Calculated properties

Calculations on kesterite Ag2ZnGeS4 in I-4 with r²SCAN yield a volume of the unit cell of 343.5 Å³ and a number of formula units Z of 2.

Calculations on zincblende CuBr with GFN1-xTB (tight binding) yield a unit cell volume (8 atoms) of 196.0 Å³ and a volume per atom of 24.50 Å³.

With r2SCAN+rVV10, we obtain for β-LiAlH4 a cell volume of 210.7 Å³ and a number of atoms in the cell of 24.

With r²SCAN, we obtain for the Y-Rh-Au compound Y3Rh2Au3 in P-62m, no. 189 a volume of the unit cell (Z = 1) of 165.4 Å³.

With r²SCAN, we obtain for the vanadium molybdenum phosphide VMo2P3 in R32, no. 155 a cell volume (hexagonal axes) of 253.3 Å³ and a number of atoms in the cell of 18.

With SevenNet-l3i5 (machine-learned potential), we obtain for the Ir-Co-Ag compound IrCo4Ag3 in P3m1, no. 156 a unit-cell volume (8 atoms) of 113.1 Å³.

Calculations on the Ag-Pb compound Ag7Pb3 in C2/m, no. 12 with SevenNet-0 (machine-learned potential) yield a volume of the unit cell (20 atoms) of 433.9 Å³.

Calculations on the rubidium copper titanium nitride RbCuTiN2 in P-4m2, no. 115 with PET-OMat-S (machine-learned potential) yield a conventional cell volume of 84.86 Å³ and a number of atoms in the cell of 5.

Calculations on Na2YSbS4 in P2/m, no. 10 with GGA-PBEsol yield a volume of the conventional unit cell (Z = 1) of 178.2 Å³ and a volume per atom of 22.27 Å³.

With PET-OMAD-S (machine-learned potential), we obtain for CsLu2CAs in P4mm, no. 99 a unit-cell volume of 156.7 Å³, a number of atoms in the cell of 5 and a volume per atom of 31.34 Å³.

Calculations on Hf2ZrGeO8 in I-42m, no. 121 with MACE-MPA-0 (machine-learned potential) yield a volume of the conventional unit cell of 267.1 Å³, a number of atoms in the cell of 24 and a volume per atom of 11.13 Å³.

Calculations on the platinum germanide Pt2Ge in I4/mmm, no. 139 with r²SCAN yield a volume of the conventional unit cell (Z = 2) of 99.66 Å³ and a volume per atom of 16.61 Å³.

With r2SCAN+U, we obtain for InCrF6 in R-3 a unit cell volume (hexagonal axes) of 313.4 Å³ and a number of formula units Z of 3.

Calculations on the Mg-Pd-Ni-In compound MgPdNiIn in F-43m, no. 216 with r2SCAN-L yield a unit-cell volume of 252.5 Å³, a number of formula units Z of 4 and a volume per atom of 15.78 Å³.

Calculations on orthorhombic NiGe in Pnma, no. 62 with optPBE-vdW yield a unit cell volume of 111.5 Å³ and a number of formula units Z of 4.

Calculations on Cs2KCuF6 double perovskite with OFR2 yield a cell volume of 700.1 Å³ and a number of formula units Z of 4.

Calculations on scheelite SrWO4 in I41/a, no. 88 with HSEsol yield a cell volume V of 341.8 Å³ and a number of formula units Z of 4.

With optB88-vdW, we obtain for Sr3SnS in Pm-3m a conventional cell volume of 178.7 Å³ and a number of formula units Z of 1.

Calculations on the palladium silver fluoride PdAgF4 in P21/c, no. 14 with SevenNet-l3i5 (machine-learned potential) yield a cell volume V of 174.1 Å³ and a number of formula units Z of 2.

Calculations on CdZnSi2As4 in I-4, no. 82 with HSE yield a cell volume V of 364.4 Å³ and a number of formula units Z of 2.

With r²SCAN, we obtain for LaAcO2Se in I4mm, no. 107 a cell volume V of 217.5 Å³ and a number of atoms in the cell of 10.

With HSEsol, we obtain for the Co-Ti-Ga compound Co2TiGa in Fm-3m, no. 225 a cell volume (16 atoms) of 196.0 Å³.

With r²SCAN, we obtain for the Y-Pt-Bi compound YPtBi in F-43m, no. 216 a cell volume V of 301.3 Å³ and a number of formula units Z of 4.

With r²SCAN, we obtain for Au2GaAl6 in Immm a cell volume (Z = 2) of 325.4 Å³.